{"compound": "HfSiO4", "space_group": "Fmmm", "method": "DFT-r2SCAN", "volume of the unit cell (48 atoms) [Å³]": 1121}
{"compound": "Sc4O3S3", "space_group": "P2/m", "method": "DFT-PBEsol", "volume of the unit cell [Å³]": 153.6, "number of formula units Z": 1}
{"compound": "CsRbO", "space_group": "R3m", "method": "DFT-PBEsol", "volume of the unit cell (hexagonal axes, Z = 3) [Å³]": 292.1, "volume per atom [Å³]": 32.45}
{"compound": "Li2BaFeAlAs2P", "space_group": "Pmmn", "method": "DFT-r2SCAN", "volume of the unit cell [Å³]": 316.2, "number of formula units Z": 2}
{"compound": "Ag2AlInTe4", "space_group": "I-4", "method": "PET-OMAD-S (machine-learned potential)", "volume of the unit cell [Å³]": 505.2, "number of atoms in the cell": 16}
{"compound": "L12 LiAl3", "method": "vdW-DF-cx", "volume of the unit cell [Å³]": 65.00, "number of atoms in the cell": 4}
{"compound": "Nb3VS10", "space_group": "Pm", "method": "r²SCAN+D3(BJ)", "volume of the unit cell (Z = 1) [Å³]": 314.0, "volume per atom [Å³]": 22.43}
{"compound": "calcite-type gallium borate", "method": "DFT-r2SCAN", "volume of the unit cell (hexagonal axes) [Å³]": 258.4, "number of atoms in the cell": 30, "volume per atom [Å³]": 8.614}